DFT results

Q: What does DFT (r2SCAN) give for S1 Sc3 Se3 (I4$_{1}$32)?
A: The convex hull distance ΔE$_{hull}$ is 28 meV/atom, the energy of cohesion is 5.23 eV atom⁻¹, the DOS(E$_{F}$) is 0.42 per eV per atom, the γ$_{bare}$ is 6.86 mJ/(mol K²) and the ρ$_{calc}$ is 4.35 g cm⁻³.

Task: estimate the DFT (r2SCAN) result for Cr2 Si2 Tm1 (I4/mmm).
Answer: convex hull distance ΔE$_{hull}$ 0.0 meV/atom, DOS(E$_{F}$) 0.43 per eV per atom, γ$_{bare}$ 5.05 mJ/(mol K²), ρ$_{calc}$ 6.63 g cm⁻³ and total magnetic moment μ$_{tot}$ excluding 4f electrons 0.00 μB per formula unit

Q: What does DFT (r2SCAN) give for Fe5 Ni1 O8 (R-3m)?
A: The convex hull distance ΔE$_{hull}$ is 0.0 meV/atom, the energy of cohesion is 5.24 eV atom⁻¹, the DOS(E$_{F}$) is 0.35 per eV per atom, the γ$_{bare}$ is 11.6 mJ/(mol K²) and the ρ$_{calc}$ is 5.35 g cm⁻³.

Q: What does DFT (r2SCAN) give for Au5 Y3 (P-62m)?
A: The convex hull distance ΔE$_{hull}$ is 52 meV/atom, the energy of cohesion is 4.56 eV atom⁻¹, the DOS(E$_{F}$) is 0.48 per eV per atom, the γ$_{bare}$ is 9.12 mJ/(mol K²), the ρ$_{calc}$ is 11.76 g cm⁻³ and the energy of formation including the spin-orbit interaction is -0.910 eV atom⁻¹.

Task: estimate the DFT (r2SCAN) result for LaAl3Ge2 (P63/mmc).
Answer: convex hull distance ΔE$_{hull}$ 112 meV/atom, energy of cohesion 4.09 eV atom⁻¹, DOS(E$_{F}$) 0.38 per eV per atom, γ$_{bare}$ 5.34 mJ/(mol K²) and ρ$_{calc}$ 5.04 g cm⁻³

Q: What does DFT (r2SCAN) give for Ga2 In1 Zr1 (P4/mmm)?
A: The convex hull distance ΔE$_{hull}$ is 99 meV/atom, the energy of cohesion is 3.82 eV atom⁻¹, the DOS(E$_{F}$) is 0.40 per eV per atom, the γ$_{bare}$ is 3.76 mJ/(mol K²) and the ρ$_{calc}$ is 7.59 g cm⁻³.

Task: estimate the DFT (r2SCAN) result for Ag6Zn2Al3 (R-3m).
Answer: convex hull distance ΔE$_{hull}$ 39 meV/atom, energy of cohesion 2.83 eV atom⁻¹, DOS(E$_{F}$) 0.30 per eV per atom, γ$_{bare}$ 7.7 mJ/(mol K²) and ρ$_{calc}$ 7.97 g cm⁻³

Q: What does DFT (r2SCAN) give for Se4 Ta3 (C2/m)?
A: The convex hull distance ΔE$_{hull}$ is 75 meV/atom, the energy of cohesion is 5.62 eV atom⁻¹, the DOS(E$_{F}$) is 0.42 per eV per atom, the γ$_{bare}$ is 7.00 mJ/(mol K²), the ρ$_{calc}$ is 10.25 g cm⁻³ and the energy of formation including the spin-orbit interaction is -0.760 eV atom⁻¹.